[r2SCAN] ZrTa3B4 in Pmm2, No. 25: volume of the unit cell = 94.08 Å³, number of atoms in the cell = 8, volume per atom = 11.76 Å³